| compound | space group | theory | result |
|---|---|---|---|
| Ra3Si6O12N2 | #147 | DFT (r2SCAN) | average volume of radium atoms by Bader partitioning 28.2 Å³; average volume of silicon atoms by Bader partitioning 2.9 Å³; average volume of oxygen atoms by Bader partitioning 16.6 Å³; average volume of nitrogen atoms by Bader partitioning 15.2 Å³ |
| WMoSe4 | #187 | r²SCAN+rVV10 | average volume of tungsten atoms by Bader partitioning 14.2 Å³; average volume of molybdenum atoms by Bader partitioning 13.8 Å³; average volume of selenium atoms by Bader partitioning 24.0 Å³ |
| Ag6Au2Se3S | #5 | DFT (r2SCAN) | average volume of silver atoms by Bader partitioning 18.4 Å³; average volume of gold atoms by Bader partitioning 21.6 Å³; average volume of selenium atoms by Bader partitioning 24.2 Å³; average volume of sulfur atoms by Bader partitioning 21.4 Å³ |
| Ti3MnAl3Ge2 | #189 | DFT (r2SCAN) | average volume of titanium atoms by Bader partitioning 11.6 Å³; average volume of manganese atoms by Bader partitioning 25.8 Å³; average volume of aluminum atoms by Bader partitioning 8.7 Å³; average volume of germanium atoms by Bader partitioning 26.3 Å³ |
| Ca4N2Te | #63 | DFT (r2SCAN) | average volume of calcium atoms by Bader partitioning 14.3 Å³; average volume of nitrogen atoms by Bader partitioning 23.5 Å³; average volume of tellurium atoms by Bader partitioning 44.5 Å³ |
| Ta4Al5 | I4/mmm | DFT (r2SCAN) | average volume of tantalum atoms by Bader partitioning 20.1 Å³; average volume of aluminum atoms by Bader partitioning 13.3 Å³ |
| Cu3GeBr2F6 | #12 | r²SCAN+U | average volume of copper atoms by Bader partitioning 13.0 Å³; average volume of germanium atoms by Bader partitioning 5.5 Å³; average volume of bromine atoms by Bader partitioning 28.1 Å³; average volume of fluorine atoms by Bader partitioning 13.5 Å³ |
| Cs2MgSn3Se8 | #19 | r²SCAN+rVV10 | average volume of cesium atoms by Bader partitioning 40.8 Å³; average volume of magnesium atoms by Bader partitioning 6.8 Å³; average volume of tin atoms by Bader partitioning 20.6 Å³; average volume of selenium atoms by Bader partitioning 39.3 Å³ |
| Na3Eu3GaSb4 | #186 | r²SCAN+rVV10 | average volume of sodium atoms by Bader partitioning 11.4 Å³; average volume of europium atoms by Bader partitioning 23.2 Å³; average volume of gallium atoms by Bader partitioning 18.6 Å³; average volume of antimony atoms by Bader partitioning 53.3 Å³ |
| Ca6PdPt2 | Immm | DFT (r2SCAN) | average volume of calcium atoms by Bader partitioning 16.8 Å³; average volume of palladium atoms by Bader partitioning 50.0 Å³; average volume of platinum atoms by Bader partitioning 51.5 Å³ |
| AcH(CN2) | #11 | DFT (r2SCAN) | average volume of actinium atoms by Bader partitioning 22.4 Å³; average volume of carbon atoms by Bader partitioning 6.7 Å³; average volume of nitrogen atoms by Bader partitioning 17.0 Å³; average volume of hydrogen atoms by Bader partitioning 9.3 Å³ |
| C30H24F6N8O8S2Zn | #2 | r²SCAN+rVV10 | average volume of fluorine atoms by Bader partitioning 15.2 Å³ |
| LiCeNi4 | #216 | DFT (r2SCAN) | average volume of lithium atoms by Bader partitioning 3.4 Å³; average volume of cerium atoms by Bader partitioning 19.0 Å³; average volume of nickel atoms by Bader partitioning 14.7 Å³ |
| La2SbTe | R-3m | r²SCAN+rVV10 | average volume of lanthanum atoms by Bader partitioning 24.6 Å³; average volume of antimony atoms by Bader partitioning 44.1 Å³; average volume of tellurium atoms by Bader partitioning 43.8 Å³ |
| Cu2PdSi | I-4m2 | DFT (r2SCAN) | average volume of copper atoms by Bader partitioning 10.8 Å³; average volume of palladium atoms by Bader partitioning 15.4 Å³; average volume of silicon atoms by Bader partitioning 12.9 Å³ |
| LiHP2O6 | #15 | DFT (r2SCAN) | average volume of lithium atoms by Bader partitioning 3.2 Å³; average volume of hydrogen atoms by Bader partitioning 1.1 Å³; average volume of phosphorus atoms by Bader partitioning 2.9 Å³; average volume of oxygen atoms by Bader partitioning 17.2 Å³ |
| CsCoTiSe3 | #11 | r²SCAN+rVV10 | average volume of cesium atoms by Bader partitioning 35.7 Å³; average volume of cobalt atoms by Bader partitioning 13.2 Å³; average volume of titanium atoms by Bader partitioning 9.9 Å³; average volume of selenium atoms by Bader partitioning 30.6 Å³ |
| HfTi6Sn4 | R-3m | DFT (r2SCAN) | average volume of hafnium atoms by Bader partitioning 18.0 Å³; average volume of titanium atoms by Bader partitioning 13.4 Å³; average volume of tin atoms by Bader partitioning 28.8 Å³ |
| InCrVF6 | P312 | r²SCAN+U | average volume of indium atoms by Bader partitioning 30.9 Å³; average volume of chromium atoms by Bader partitioning 7.6 Å³; average volume of vanadium atoms by Bader partitioning 10.9 Å³; average volume of fluorine atoms by Bader partitioning 15.5 Å³ |
| TiPd5Cu2 | Pbam | DFT (r2SCAN) | average volume of titanium atoms by Bader partitioning 9.2 Å³; average volume of palladium atoms by Bader partitioning 16.1 Å³; average volume of copper atoms by Bader partitioning 11.6 Å³ |
| Y2Ni3PtP4 | #115 | DFT (r2SCAN) | average volume of yttrium atoms by Bader partitioning 14.1 Å³; average volume of nickel atoms by Bader partitioning 11.9 Å³; average volume of platinum atoms by Bader partitioning 19.1 Å³; average volume of phosphorus atoms by Bader partitioning 16.4 Å³ |
| WCoB | #11 | DFT (r2SCAN) | average volume of tungsten atoms by Bader partitioning 12.5 Å³; average volume of cobalt atoms by Bader partitioning 9.6 Å³; average volume of boron atoms by Bader partitioning 8.3 Å³ |
| YbAgSe2 | P212121 | r²SCAN+rVV10 | average volume of silver atoms by Bader partitioning 21.0 Å³; average volume of ytterbium atoms by Bader partitioning 15.2 Å³; average volume of selenium atoms by Bader partitioning 29.7 Å³ |
| PdC10N2H8Cl4 | #2 | r²SCAN+rVV10 | average volume of nitrogen atoms by Bader partitioning 11.6 Å³; average volume of hydrogen atoms by Bader partitioning 5.8 Å³; average volume of palladium atoms by Bader partitioning 17.3 Å³; average volume of carbon atoms by Bader partitioning 10.1 Å³; average volume of chlorine atoms by Bader partitioning 30.8 Å³ |
| La2Ge3Si | #44 | DFT (r2SCAN) | average volume of lanthanum atoms by Bader partitioning 23.3 Å³; average volume of germanium atoms by Bader partitioning 24.1 Å³; average volume of silicon atoms by Bader partitioning 22.4 Å³ |
| RbCuCl3 | C2/c | r²SCAN+U+rVV10 | average volume of rubidium atoms by Bader partitioning 27.4 Å³; average volume of copper atoms by Bader partitioning 10.5 Å³; average volume of chlorine atoms by Bader partitioning 28.5 Å³ |
| Sc5P3 | P63/mcm | DFT (r2SCAN) | average volume of scandium atoms by Bader partitioning 12.2 Å³; average volume of phosphorus atoms by Bader partitioning 26.5 Å³ |
| C18H18FNO | #2 | r²SCAN+rVV10 | average volume of carbon atoms by Bader partitioning 9.5 Å³; average volume of hydrogen atoms by Bader partitioning 6.4 Å³; average volume of oxygen atoms by Bader partitioning 13.4 Å³; average volume of nitrogen atoms by Bader partitioning 12.6 Å³; average volume of fluorine atoms by Bader partitioning 16.7 Å³ |
| Y2S3 | P21/m | DFT (r2SCAN) | average volume of yttrium atoms by Bader partitioning 14.5 Å³; average volume of sulfur atoms by Bader partitioning 29.1 Å³ |
| GdVO4 | #88 | DFT (r2SCAN) | average volume of gadolinium atoms by Bader partitioning 13.9 Å³; average volume of vanadium atoms by Bader partitioning 6.9 Å³; average volume of oxygen atoms by Bader partitioning 13.1 Å³ |
| KVO3 | #57 | DFT (r2SCAN) | average volume of potassium atoms by Bader partitioning 19.2 Å³; average volume of vanadium atoms by Bader partitioning 7.6 Å³; average volume of oxygen atoms by Bader partitioning 17.2 Å³ |
| TiAlGe | #63 | DFT (r2SCAN) | average volume of titanium atoms by Bader partitioning 11.3 Å³; average volume of aluminum atoms by Bader partitioning 15.5 Å³; average volume of germanium atoms by Bader partitioning 20.3 Å³ |